PtGeS (space group Pca21) was studied in r2SCAN+rVV10, where its unit cell volume equals 203.3 Å³ and its number of atoms in the cell equals 12.
Within PBEsol, cubic Gd3GaO (space group Pm-3m, #221) is found to have a unit cell volume of 103.8 Å³, a number of atoms in the cell of 5 and a volume per atom of 20.76 Å³.
Within r2SCAN+U+rVV10, trigonal Pb2TiO3 (space group P-3, #147) is found to have a unit cell volume of 218.9 Å³ and a number of formula units Z of 2.
monoclinic CoGe (space group C2/m) was studied in r2SCAN, where its unit cell volume equals 207.5 Å³ and its number of formula units Z equals 8.
Within r2SCAN, cubic Ba2AlOsO6 (space group Fm-3m, #225) is found to have a unit cell volume of 494.8 Å³ and a number of atoms in the cell of 40.
Sr4ZnCrO4(CO3)2 (space group C2) was studied in r2SCAN+U+rVV10, where its unit cell volume equals 463.0 Å³ and its number of formula units Z equals 2.
Within PET-OMAD-S (machine-learned potential), orthorhombic Cu2Zn3 (space group Fdd2, #43) is found to have a unit cell volume (Z = 8) of 505.2 Å³.
Within r2SCAN, rhombohedral Pb2SbTe (space group R-3m, #166) is found to have a unit cell volume (hexagonal axes) of 396.8 Å³ and a number of atoms in the cell of 12.
Within r2SCAN+SOC, trigonal Sc2Pt3Zn (space group P-3m1, #164) is found to have a unit cell volume (Z = 1) of 98.90 Å³.
hexagonal Sb4GeTe7 was studied in LDA, where its unit cell volume equals 364.3 Å³, its number of atoms in the cell equals 12 and its volume per atom equals 30.36 Å³.
orthorhombic Rb2TlPO4 (space group Imm2, #44) was studied in HSE06, where its unit cell volume equals 311.0 Å³ and its number of formula units Z equals 2.
Within MACE-MPA-0 (machine-learned potential), monoclinic Bi5Sb7 (space group Cm, #8) is found to have a unit cell volume (24 atoms) of 825.4 Å³.
Within RPBE, monoclinic SnSi2O6 (space group C2, #5) is found to have a unit cell volume of 267.5 Å³ and a number of formula units Z of 2.
Within PBEsol, Ga2NP (space group Pmn21) is found to have a unit cell volume of 122.1 Å³ and a number of atoms in the cell of 8.
LuNi2As2 (space group I4/mmm) was studied in r2SCAN, where its unit cell volume (Z = 2) equals 154.3 Å³ and its volume per atom equals 15.43 Å³.
Within SCAN, CsCl-type PdIn is found to have a unit cell volume of 34.48 Å³ and a number of formula units Z of 1.
Within r2SCAN, hexagonal HfFeSi (space group P-62m, #189) is found to have a unit cell volume of 132.8 Å³, a number of atoms in the cell of 9 and a volume per atom of 14.76 Å³.
Within r2SCAN+rVV10, monoclinic copper(II) iodate (space group P2_1/m, #11) is found to have a unit cell volume of 252.9 Å³ and a number of atoms in the cell of 18.
Within r2SCAN, trigonal VCr3Al2 (space group P-3m1, #164) is found to have a unit cell volume of 83.82 Å³ and a number of formula units Z of 1.
Within MS1, tetragonal RhCu2Al4 (space group I4/mmm, #139) is found to have a unit cell volume of 202.5 Å³ and a number of formula units Z of 2.
Rh5AuAl4 (space group P4/mmm) was studied in r2SCAN, where its unit cell volume (Z = 1) equals 137.2 Å³.
Within r2SCAN, Mn2CoGe (space group Imm2) is found to have a unit cell volume (Z = 2) of 104.8 Å³ and a volume per atom of 13.10 Å³.
Within PBE, cubic barium titanate is found to have a unit cell volume (Z = 1) of 64.77 Å³.
Within r2SCAN, orthorhombic HoNiSi3 (space group Cmmm, #65) is found to have a unit cell volume of 321.0 Å³, a number of atoms in the cell of 20 and a volume per atom of 16.05 Å³.
Within r2SCAN, triclinic KAl2SbO6 (space group P1, #1) is found to have a unit cell volume (Z = 5) of 587.0 Å³.
LiNO3 (space group R-3c) was studied in r2SCAN, where its unit cell volume (hexagonal axes) equals 283.2 Å³ and its number of atoms in the cell equals 30.
Within BEEF-vdW, Ru4Cu3NiP4 (space group P-43m) is found to have a unit cell volume (12 atoms) of 163.6 Å³.
tetragonal NiPt15Zn4 (space group P4/mmm, #123) was studied in r2SCAN, where its unit cell volume equals 293.4 Å³, its number of atoms in the cell equals 20 and its volume per atom equals 14.67 Å³.
Within MACE-MPA-0+D3(BJ) (machine-learned potential), monoclinic ZrSnS4 (space group P2/m, #10) is found to have a unit cell volume (Z = 1) of 134.7 Å³.
trigonal HfTi2MoN4 (space group P3m1, #156) was studied in MACE-MPA-0 (machine-learned potential), where its unit cell volume (Z = 1) equals 81.97 Å³.
La4Rh3As2Te2 (space group Imm2) was studied in PBE, where its unit cell volume (Z = 2) equals 551.5 Å³.
SrMnSi2O6 (space group C2) was studied in r2SCAN+U, where its unit cell volume equals 510.8 Å³ and its number of formula units Z equals 4.